First-principles data

According to r²SCAN, RuInF6 [R-3] has an opposite-spin valence band edge below the VBM of 0.43 eV and a spin splitting between the conduction band edges of 0.85 eV.
According to r²SCAN, the interface between Nb2AlC and AlGaN2(0001) has an areal energy density of the interface of -1.43 J/m2.
According to r²SCAN, Ga12Ni6Sr [R-3m] has a D(EF) of 0.26 per eV per atom.
At the r²SCAN level, FeYbB4 [Pbam] shows a d ln M/d ln V of 3.77 and a modulus of hydrostatic compression of 190 GPa.
According to r²SCAN, ErI3O9 [P2_1/c] (remark: 4f levels left out) has a theoretical smallest valence-to-conduction band separation at the same k-point of 4.17 eV, a theoretical band gap including spin-orbit coupling of 4.06 eV and a theoretical minimum direct band gap with spin-orbit coupling of 4.06 eV.
According to r²SCAN+rVV10, Ba2GeTe2S2 [P2_1/m] has an incompressibility of 32 GPa.
At the r²SCAN level, TaO5As [C2/c] shows a ρ of 5.87 g/cm^3 and an E_compound − E_competing phases of 16 meV per atom.
At the r²SCAN+SOC level, V2Rb3Br9 [P6_3/mmc] shows a μ_orb of V (spins ∥ c) of 0.013 μ_B and a V orbital moment for magnetization along the a axis of -0.036 μ_B.
At the HSE06 level, wurtzite ZnO [P63mc] (+4.5% shear strain between [1-100] and [11-20]) shows a min. optical phonon freq. at Γ (imag. as negative) of 96.45 1/cm.
According to PET-OMat-S (machine-learned potential), Al4Ga2N5As [P3m1] (remark: without LO-TO splitting) has a highest Γ-point phonon frequency of 774 1/cm.
According to r²SCAN, ordered Ni3Ge0.25Si0.75 [P4/mmm] has a R at λ = 450 nm of 60 %, a R at λ = 550 nm of 69 %, a R at λ = 633 nm of 70 % and a R at λ = 650 nm of 70 %.
According to vdW-DF-cx, Ni3Sn-type Al3La has a cell volume per atom of 21.9 Å^3/atom.
At the r²SCAN level, SnTi5Si2 [I4/mcm] shows a mean atoms-in-molecules (AIM) charge on Ti of 1.07 e, a mean atoms-in-molecules (AIM) charge on Sn of -1.86 e and a mean atoms-in-molecules (AIM) charge on Si of -1.74 e.
According to r²SCAN+rVV10, C15H8OCl4 [P1] has a mean atoms-in-molecules (AIM) charge on C of 0.09 e, a mean atoms-in-molecules (AIM) charge on H of 0.08 e, a mean atoms-in-molecules (AIM) charge on O of -1.18 e and a mean atoms-in-molecules (AIM) charge on Cl of -0.21 e.
At the r²SCAN+rVV10 level, Fm-3m ScB12(110) on P4/mbm Mo3B2(110) shows an interfacial work of separation of 5.09 J/m2, a minimum atom–atom distance between film and substrate of 2.19 Å and a ΔΦ (film relative to the substrate) of -0.05 eV.
At the r²SCAN level, MgCu2F6 [Pnnm] (at 300 K) shows a phonon thermal conductivity along the a axis of 3.3 W/m-K, a κL,b of 4.0 W/m-K and a c-axis phonon thermal conductivity kph of 6.3 W/m-K.